DFT results

BeZnPo2 (space group I-42d) by HSE06+D3 => theoretical band-gap energy 1.65 eV
K<sub>2</sub>Be<sub>2</sub>SnF<sub>8</sub> (space group #166) by HSE06 => theoretical band-gap energy 5.94 eV